First-principles data

r2SCAN run on TiVC (space group P3m1, #156) finished: unscreened plasma energy of free electrons = 3.14 eV, least unscreened plasma energy over polarisations = 2.69 eV, lowest plasmon = 17.69 eV, sunlight absorbed by an opaque piece = 47 %, daylight through a 10 nm film = 22 %, width of hyperbolic range = 0.00 eV
r2SCAN run on Ti₂RhGe₂ (space group P4/mbm, #127) finished: unscreened plasma energy of free electrons = 1.90 eV, least unscreened plasma energy over polarisations = 1.35 eV, lowest plasmon = 17.83 eV, sunlight absorbed by an opaque piece = 48 %, daylight through a 10 nm film = 22 %, width of hyperbolic range = 0.00 eV
r2SCAN run on La2YAu2Zn2Si4 (space group Immm) finished: unscreened plasma energy of free electrons = 3.58 eV, least unscreened plasma energy over polarisations = 3.07 eV, lowest plasmon = 13.96 eV, sunlight absorbed by an opaque piece = 49 %, daylight through a 10 nm film = 27 %, width of hyperbolic range = 0.00 eV
r2SCAN run on YAgAl3 (space group I4mm) finished: unscreened plasma energy of free electrons = 3.94 eV, least unscreened plasma energy over polarisations = 2.52 eV, lowest plasmon = 13.48 eV, plasmonic quality −ε1/ε2 at 633 nm = 0.03, sunlight absorbed by an opaque piece = 41 %, daylight through a 10 nm film = 18 %
r²SCAN+rVV10 run on Y₆PTe₅ (space group C2/m, #12) finished: unscreened plasma energy of free electrons = 2.37 eV, least unscreened plasma energy over polarisations = 2.20 eV, lowest plasmon = 16.06 eV, sunlight absorbed by an opaque piece = 58 %, daylight through a 10 nm film = 66 %, width of hyperbolic range = 0.00 eV
r2SCAN run on TiNi₁₅Ge₄ (space group P4/mmm, #123) finished: unscreened plasma energy of free electrons = 1.77 eV, least unscreened plasma energy over polarisations = 1.41 eV, lowest plasmon = 17.79 eV, plasmonic quality −ε1/ε2 at 633 nm = 0.47, sunlight absorbed by an opaque piece = 34 %, daylight through a 10 nm film = 18 %
r2SCAN run on Lu3Ir3Ga8 (space group Immm) finished: unscreened plasma energy of free electrons = 3.17 eV, least unscreened plasma energy over polarisations = 2.38 eV, lowest plasmon = 15.53 eV, sunlight absorbed by an opaque piece = 46 %, daylight through a 10 nm film = 23 %, width of hyperbolic range = 0.00 eV
r2SCAN run on SrZn₆Ga₂ (space group P4/mmm, #123) finished: unscreened plasma energy of free electrons = 6.48 eV, least unscreened plasma energy over polarisations = 6.32 eV, lowest plasmon = 12.37 eV, plasmonic quality −ε1/ε2 at 633 nm = 0.06, sunlight absorbed by an opaque piece = 31 %, daylight through a 10 nm film = 12 %
r2SCAN run on CoPtCuGa (space group F4̄3m, #216) finished: unscreened plasma energy of free electrons = 5.49 eV, lowest plasmon = 14.57 eV, plasmonic quality −ε1/ε2 at 633 nm = 0.70, sunlight absorbed by an opaque piece = 33 %, daylight through a 10 nm film = 31 %, mean interband ε2 from 800 to 2500 nm = 46
r2SCAN run on Zr3Rh2AuZn3 (space group P-62m) finished: unscreened plasma energy of free electrons = 3.16 eV, least unscreened plasma energy over polarisations = 2.72 eV, lowest plasmon = 13.26 eV, sunlight absorbed by an opaque piece = 41 %, daylight through a 10 nm film = 17 %, width of hyperbolic range = 0.00 eV
r2SCAN run on Cu₆Zn₃Ga₂ (space group C2/m, #12) finished: unscreened plasma energy of free electrons = 6.07 eV, least unscreened plasma energy over polarisations = 5.45 eV, lowest plasmon = 13.65 eV, plasmonic quality −ε1/ε2 at 633 nm = 0.70, sunlight absorbed by an opaque piece = 27 %, daylight through a 10 nm film = 23 %
r2SCAN run on BaSr2CaAg (space group P4/mmm) finished: unscreened plasma energy of free electrons = 2.64 eV, lowest plasmon = 4.14 eV, width of clear window above plasmon = 0.00 eV, plasmonic quality −ε1/ε2 at 633 nm = 0.71, sunlight absorbed by an opaque piece = 40 %, daylight through a 10 nm film = 51 %
r2SCAN run on Fe₅Pt₄Au (space group P4/mmm, #123) finished: unscreened plasma energy of free electrons = 6.41 eV, least unscreened plasma energy over polarisations = 5.57 eV, lowest plasmon = 23.21 eV, sunlight absorbed by an opaque piece = 37 %, daylight through a 10 nm film = 17 %, width of hyperbolic range = 0.00 eV
r2SCAN run on Ca6In5Ga (space group Cmmm) finished: unscreened plasma energy of free electrons = 5.98 eV, least unscreened plasma energy over polarisations = 5.80 eV, lowest plasmon = 10.76 eV, plasmonic quality −ε1/ε2 at 633 nm = 1.0, sunlight absorbed by an opaque piece = 32 %, daylight through a 10 nm film = 40 %
r2SCAN run on ScMg₂ (space group Cmcm, #63) finished: unscreened plasma energy of free electrons = 4.03 eV, least unscreened plasma energy over polarisations = 3.84 eV, lowest plasmon = 11.71 eV, plasmonic quality −ε1/ε2 at 633 nm = 0.39, sunlight absorbed by an opaque piece = 35 %, daylight through a 10 nm film = 27 %
r2SCAN run on BaIrAgGa₂ (space group P4/mmm, #123) finished: unscreened plasma energy of free electrons = 2.77 eV, least unscreened plasma energy over polarisations = 2.23 eV, lowest plasmon = 11.88 eV, sunlight absorbed by an opaque piece = 63 %, daylight through a 10 nm film = 34 %, width of hyperbolic range = 0.00 eV